tetragonal ZnAu₂Br₄ [#121] by HSE06 hybrid DFT -> calculated smallest valence-to-conduction band separation at the same k-point 1.89 eV, bandgap calculated with spin–orbit coupling (SOC) 1.78 eV, calculated minimum direct band gap with spin-orbit coupling 1.78 eV